Ag2HgGeS4 (Pc)
functional: DFT (r2SCAN)
remark: signs depend on the cell's orientation
electronic contribution to the Pockels coefficient r$_{11}$: 3.83 pm/V
electronic contribution to the Pockels coefficient r$_{21}$: -1.51 pm/V
electronic contribution to the Pockels coefficient r$_{23}$: 3.20 pm/V
electronic contribution to the Pockels coefficient r$_{13}$: -2.38 pm/V
electronic contribution to the Pockels coefficient r$_{62}$: -1.44 pm/V
electronic contribution to the Pockels coefficient r$_{42}$: 3.24 pm/V

orthorhombic ordered CdTe$_{0.75}$S$_{0.25}$ (Pmm2, No. 25)
functional: r2SCAN and r2SCAN+rVV10
remark: signs depend on the cell's orientation
electronic contribution to the Pockels coefficient r$_{42}$: 4.15 pm/V
electronic contribution to the Pockels coefficient r$_{23}$: 4.09 pm/V
electronic contribution to the Pockels coefficient r$_{51}$: -3.71 pm/V
electronic contribution to the Pockels coefficient r$_{13}$: -3.68 pm/V
electronic contribution to the Pockels coefficient r$_{33}$: 0.14 pm/V

monoclinic I2 Mg1 O6 (P2$_{1}$, No. 4)
functional: DFT (r2SCAN)
remark: signs depend on the cell's orientation
electronic contribution to the Pockels coefficient r$_{22}$: 2.80 pm/V
electronic contribution to the Pockels coefficient r$_{43}$: 2.49 pm/V
electronic contribution to the Pockels coefficient r$_{32}$: 2.22 pm/V
electronic contribution to the Pockels coefficient r$_{61}$: 2.33 pm/V
electronic contribution to the Pockels coefficient r$_{12}$: 2.10 pm/V
electronic contribution to the Pockels coefficient r$_{63}$: -0.01 pm/V

KLaP4O12 (P21)
functional: DFT (r2SCAN)
remark: signs depend on the cell's orientation
electronic contribution to the Pockels coefficient r$_{32}$: 0.22 pm/V
electronic contribution to the Pockels coefficient r$_{43}$: 0.23 pm/V
electronic contribution to the Pockels coefficient r$_{12}$: 0.05 pm/V
electronic contribution to the Pockels coefficient r$_{22}$: -0.18 pm/V
electronic contribution to the Pockels coefficient r$_{41}$: -0.03 pm/V
electronic contribution to the Pockels coefficient r$_{63}$: -0.03 pm/V

rhombohedral As1 O3 Y1 (R3m, No. 160)
functional: DFT (r2SCAN)
remark: signs depend on the cell's orientation
electronic contribution to the Pockels coefficient r$_{22}$: -0.93 pm/V
electronic contribution to the Pockels coefficient r$_{33}$: -1.11 pm/V
electronic contribution to the Pockels coefficient r$_{13}$: 0.18 pm/V
electronic contribution to the Pockels coefficient r$_{51}$: 0.20 pm/V

Zn2AlO2N (Cmc21)
functional: DFT (r2SCAN)
remark: signs depend on the cell's orientation
electronic contribution to the Pockels coefficient r$_{33}$: -1.31 pm/V
electronic contribution to the Pockels coefficient r$_{13}$: 0.36 pm/V
electronic contribution to the Pockels coefficient r$_{51}$: 0.36 pm/V
electronic contribution to the Pockels coefficient r$_{23}$: -0.07 pm/V
electronic contribution to the Pockels coefficient r$_{42}$: -0.07 pm/V

tetragonal Ag1 Cd1 Cu1 S4 Si1 (I$\bar{4}$, No. 82)
functional: DFT (r2SCAN)
remark: signs depend on the cell's orientation
electronic contribution to the Pockels coefficient r$_{41}$: -0.47 pm/V
electronic contribution to the Pockels coefficient r$_{63}$: -0.47 pm/V
electronic contribution to the Pockels coefficient r$_{13}$: -0.71 pm/V
electronic contribution to the Pockels coefficient r$_{51}$: -0.72 pm/V

orthorhombic O10 Sn3 Ti2 (Cmm2, No. 35)
functional: DFT (r2SCAN)
remark: signs depend on the cell's orientation
electronic contribution to the Pockels coefficient r$_{42}$: -0.03 pm/V
electronic contribution to the Pockels coefficient r$_{51}$: 0.00 pm/V
electronic contribution to the Pockels coefficient r$_{23}$: -0.03 pm/V
electronic contribution to the Pockels coefficient r$_{13}$: 0.00 pm/V
electronic contribution to the Pockels coefficient r$_{33}$: 0.00 pm/V